Simulation summary

Compound & Symmetry & Case & Method & Result & experiment \\
\hline
Hf3NbAl2C2 & P3m1 & - & DFT-r2SCAN & bare conduction-electron plasma energy E_p 3.49 eV; lowest unscreened intraband plasma energy over electric-field directions 2.51 eV; lowest plasmon energy 17.75 eV; solar energy absorption of an opaque layer 49 %; visible transmittance T_vis at a film thickness of 10 nm 29 %; spectral extent of optical hyperbolicity 0.00 eV & - \\
triclinic C14H10F6N2 & P-1 & - & DFT-HSE06 & calculated energy band gap 4.1 eV & - \\
orthorhombic TiAgO2 & Cmc2_1 & - & r²SCAN+U & formation enthalpy -2.4 eV per atom & - \\
Cs2GeSe3 & C2/m & - & r²SCAN+rVV10 & ρ 4.31 g/cm^3; E_hull (compound itself excluded from the hull) -33 meV per atom; cohesive energy of the solid 3.36 eV per atom & Cs2GeSe3 (monoclinic): density = 4.248 g/cm³ (X-ray density) \\
rhombohedral MoVW2C4 & R3m & - & DFT-PBEsol & average DOS within approximately ±0.2 eV of the Fermi level 0.548 states/eV per atom; shear modulus (VRH average) 182.6 GPa; VRH Young's modulus 469.1 GPa; C11 601.1 GPa; C12 206.6 GPa; C13 279.6 GPa & - \\
(110) monoclinic Ti2Bi2O7 surface & C2/m & d_slab = 11.2 Å & DFT-PBEsol & calculated energy band gap 2.4 eV & bulk Ti2Bi2O7 (pyrochlore, Fd-3m): band gap = 2.8 eV (approximate) \\
Si0.78125Ge0.21875/Ge on Si0.875Sn0.125(110) & - & - & HSE06 + spin-orbit coupling & band offset CBM(Ge) − CBM(Si0.78125Ge0.21875) 0.289 eV; band offset VBM(Si0.78125Ge0.21875) − VBM(Ge) -0.637 eV; calculated band gap of Si0.78125Ge0.21875 0.950 eV; calculated band gap of Ge 0.602 eV & - \\
Cu2SiSeS2 & Imm2 & at 300 K & DFT-r2SCAN & lattice thermal conductivity (κ_l) along [100] 6.2 W/m·K; lattice contribution to the b-axis thermal conductivity 4.5 W/m·K; lattice thermal conductivity along the c axis 4.1 W/m·K & - \\